{"formula": "rhombohedral Al2Se3", "sg": "R3, #146", "xc": "PET-OMat-S (machine-learned potential)", "unit cell volume (hexagonal axes) [Å³]": 772.0, "number of formula units Z": 6}
{"formula": "rhombohedral ordered PbS0.2Te0.8", "sg": "R-3m, #166", "xc": "r²SCAN", "unit cell volume (hexagonal axes, 30 atoms) [Å³]": 991.7}
{"formula": "trigonal Ba3SrNb2O9", "sg": "P-3m1, #164", "xc": "r²SCAN", "volume of the conventional unit cell (15 atoms) [Å³]": 235.0}
{"formula": "trigonal HfZrTiS6", "sg": "P3m1, #156", "xc": "PBE", "unit cell volume (Z = 1) [Å³]": 165.6}
{"formula": "monoclinic Pb2LaNbO6", "sg": "C2/m, #12", "xc": "PBEsol", "conventional cell volume [Å³]": 305.1, "number of formula units Z": 2}
{"formula": "CsMgAs", "sg": "P4/nmm", "xc": "PET-OMAD-S (machine-learned potential)", "unit cell volume [Å³]": 179.9, "number of atoms in the cell": 6}
{"formula": "monoclinic Hf2Mn", "sg": "C2/m, #12", "xc": "r²SCAN", "unit cell volume [Å³]": 237.1, "number of atoms in the cell": 12}
{"formula": "hexagonal NdZnTl", "sg": "P63/mmc, #194", "xc": "r²SCAN", "cell volume [Å³]": 148.2, "number of formula units Z": 2, "volume per atom [Å³]": 24.70}
{"formula": "orthorhombic Y3GaO6", "sg": "Ibca, #73", "xc": "r2SCAN+U", "volume of the conventional unit cell (Z = 8) [Å³]": 1102}
{"formula": "triclinic LiBF4", "sg": "P1, #1", "xc": "PBE0", "unit cell volume (12 atoms) [Å³]": 168.6}
{"formula": "CrRh", "sg": "P4/mmm", "xc": "MACE-MPA-0 (machine-learned potential)", "unit-cell volume (Z = 1) [Å³]": 26.56}
{"formula": "tetragonal AcCuOS", "sg": "P4/nmm, #129", "xc": "r²SCAN", "conventional cell volume [Å³]": 145.3, "number of atoms in the cell": 8}
{"formula": "orthorhombic Co3Pd", "sg": "Pmmn, #59", "xc": "EAM (force field)", "unit cell volume (8 atoms) [Å³]": 97.32}
{"formula": "tetragonal ScNbMnFe", "sg": "P42/mmc, #131", "xc": "AM05", "unit cell volume [Å³]": 112.7, "number of formula units Z": 2}
{"formula": "rhombohedral Ta2Mo3Ni", "sg": "R-3m, #166", "xc": "r²SCAN", "unit cell volume (hexagonal axes, Z = 3) [Å³]": 284.5, "volume per atom [Å³]": 15.81}
{"formula": "Mg3Sb2", "sg": "P-3m1", "xc": "PBE+D3", "cell volume [Å³]": 126.3, "number of formula units Z": 1}
{"formula": "monoclinic LiGe2P3", "sg": "Cc, #9", "xc": "LDA", "unit cell volume (24 atoms) [Å³]": 476.4, "volume per atom [Å³]": 19.85}
{"formula": "orthorhombic NaSn2I3Br2", "sg": "Cmcm, #63", "xc": "r²SCAN", "cell volume (32 atoms) [Å³]": 1311}
{"formula": "tetragonal CaAl12", "sg": "I4/mmm, #139", "xc": "r²SCAN", "unit-cell volume [Å³]": 458.6, "number of atoms in the cell": 26}
{"formula": "monoclinic Cu5Co2Ni5", "sg": "C2/m, #12", "xc": "r²SCAN", "unit cell volume (Z = 2) [Å³]": 262.9}
{"formula": "YZnGa5", "sg": "P4/mmm", "xc": "r²SCAN", "unit cell volume [Å³]": 132.2, "number of formula units Z": 1, "volume per atom [Å³]": 18.88}
{"formula": "hexagonal LiI", "xc": "vdW-DF-cx", "unit cell volume (Z = 2) [Å³]": 134.9, "volume per atom [Å³]": 33.73}
{"formula": "tetragonal I", "sg": "P41212, #92", "xc": "PBE", "unit cell volume [Å³]": 414.3, "number of atoms in the cell": 8}
{"formula": "orthorhombic Sr4CuNi3Ge2Si2", "sg": "Fmm2, #42", "xc": "r²SCAN", "unit cell volume [Å³]": 1159, "number of atoms in the cell": 48}